Simulation summary

Ba3Sr3As2PBr3 in Cm, #8, biaxial ε∥ = +3.6%, (010) plane
functional: r2SCAN meta-GGA
volume: 37.4 Å3/atom

HfZr2Co in Cmcm
functional: r2SCAN meta-GGA
Drude plasma energy ħΩ_p: 1.87 eV
rms electron group velocity at EF: 1.86 ×10⁵ m/s
ρ·λ: 28.7 ×10⁻¹⁶ Ω m²
minimum plasma frequency: 1.39 eV
largest principal value of ωp: 2.17 eV
electrical resistivity times electron mean free path (ρ·λ) for transport along the best axis: 21.8 ×10⁻¹⁶ Ω m²